Simulation summary

HSE06 run on Sb₁.₄₂₉Bi₂.₅₇₁GeTe₇ (P3̄m1, no. 164), configurationally random alloy finished: calculated band gap = 0.82 eV